Simulation summary

crystal & symmetry & theory & 300 K nanowire resistivity for a square cross section 8 nm on a side [micro-ohm cm] \\
\hline
TiV2C3 & P-3m1 & DFT (PBEsol) & 49.2 \\
ε-TiO & - & DFT (PBEsol) & 56.1 \\